Simulation summary

monoclinic Ta2VWC3 (Cm); r2SCAN meta-GGA (remark: doubtful: two programs disagree under PBEsol); imaginary part of the refractive index at 589 nm 2.985; imaginary part of the refractive index at 193 nm 2.138